Calculated properties

Within r²SCAN+SOC, Sc2AsSb (P4/mmm, #123) (remark: doubtful: it includes the strain energy of another functional's geometry) is found to have a ΔE (vs. P63/mmc phase) of 59.33 meV per atom.